DFT (r2SCAN) predicts that Co5Ni2 (C2/m) has a volume of 10.7 Å³ per atom.

DFT (r2SCAN) predicts that Mo3B (P2/m) has a volume of 13.0 Å³ per atom.

DFT (PBEsol) predicts that Ti2CO (R3m) has a volume of 9.8 Å³ per atom.

hybrid DFT (HSE06) predicts that NbTaSi2C4 (P3m1) (-0.8% uniaxial strain along [11-20]) has a volume of 12.2 Å³ per atom.